{"formula": "Rb4RhO4", "sg": "I4/m, #87", "xc": "r2SCAN meta-GGA", "distance to the convex hull [meV per atom]": 0.0, "cohesive energy E_c [eV per atom]": 3.47, "density [g/cm^3]": 4.49}
{"formula": "DyWO4Br", "sg": "P-1", "xc": "r2SCAN meta-GGA", "remark": "4f levels left out", "distance to the convex hull [meV per atom]": 0.0, "density [g/cm^3]": 6.52, "SOC-corrected formation energy [eV per atom]": -2.739}
{"formula": "AgMnScCl6", "sg": "P-31c, #163", "xc": "r2SCAN+U", "distance to the convex hull [meV per atom]": 3, "density [g/cm^3]": 3.25}
{"formula": "Hg2ZnCl6", "sg": "C2/c, #15", "xc": "r2SCAN+rVV10", "distance to the convex hull [meV per atom]": 43, "cohesive energy E_c [eV per atom]": 2.22, "density [g/cm^3]": 4.75, "SOC-corrected formation energy [eV per atom]": -0.990}
{"formula": "Rb2KLaCl6", "sg": "P21/c, #14", "xc": "r2SCAN+rVV10", "distance to the convex hull [meV per atom]": 45, "cohesive energy E_c [eV per atom]": 3.98, "density [g/cm^3]": 2.78}
{"formula": "Sm2MnTiO6", "sg": "P21/c, #14", "xc": "r2SCAN+U", "remark": "4f levels left out", "distance to the convex hull [meV per atom]": 0.0, "density [g/cm^3]": 6.82, "net magnetic moment excluding 4f moments [μB per formula unit]": 0.00}
{"formula": "La5V2O12", "sg": "C2, #5", "xc": "r2SCAN+U", "distance to the convex hull [meV per atom]": 26, "density [g/cm^3]": 5.73}
{"formula": "C5H5BBrF4N", "sg": "C2/c, #15", "xc": "r2SCAN+rVV10", "distance to the convex hull [meV per atom]": 174, "cohesive energy E_c [eV per atom]": 4.88, "density [g/cm^3]": 2.08}
{"formula": "Rb2MgNp2S6", "sg": "C2/m", "xc": "r2SCAN+rVV10", "distance to the convex hull [meV per atom]": 16, "cohesive energy E_c [eV per atom]": 4.63, "density [g/cm^3]": 4.56}
{"formula": "PmCoH6", "sg": "R-3m, #166", "xc": "r2SCAN meta-GGA", "remark": "4f levels left out", "distance to the convex hull [meV per atom]": 0.0, "density [g/cm^3]": 5.55}
{"formula": "Na5LaMo4O16", "sg": "I41/a", "xc": "r2SCAN meta-GGA", "distance to the convex hull [meV per atom]": 6, "cohesive energy E_c [eV per atom]": 5.39, "density [g/cm^3]": 3.85}
{"formula": "Na3Nd2AcTe6", "sg": "C2/m, #12", "xc": "r2SCAN+rVV10", "remark": "4f levels left out", "distance to the convex hull [meV per atom]": 4, "density [g/cm^3]": 5.49, "SOC-corrected formation energy [eV per atom]": -1.582}
{"formula": "Cs3BiSb2O6", "sg": "P-3m1, #164", "xc": "r2SCAN meta-GGA", "distance to the convex hull [meV per atom]": 11, "cohesive energy E_c [eV per atom]": 3.77, "density [g/cm^3]": 5.70, "SOC-corrected formation energy [eV per atom]": -1.519}
{"formula": "Cm2SiO4(CO3)", "sg": "P-1", "xc": "r2SCAN meta-GGA", "distance to the convex hull [meV per atom]": 0.0, "cohesive energy E_c [eV per atom]": 6.58, "density [g/cm^3]": 8.03, "total magnetization [μB per formula unit]": 0.00, "SOC-corrected formation energy [eV per atom]": -2.951}
{"formula": "K2S3O6", "sg": "Pnma, #62", "xc": "r2SCAN meta-GGA", "distance to the convex hull [meV per atom]": 41, "cohesive energy E_c [eV per atom]": 4.11, "density [g/cm^3]": 2.33, "experimental value": "density = 2.304 g/cm³ (orthorhombic)"}
{"formula": "GeH3SBr3", "sg": "Pc", "xc": "r2SCAN+rVV10", "distance to the convex hull [meV per atom]": 18, "cohesive energy E_c [eV per atom]": 2.69, "density [g/cm^3]": 3.28}